Simulation summary

Compound; Space group; Case; Functional; Defect formation energy at mid-gap [eV]
yavapaiite-type BaGe(PO4)2; C2/m; Ge vacancy, in the growth that favours it most; r2SCAN with HSE06 band edges; 5.18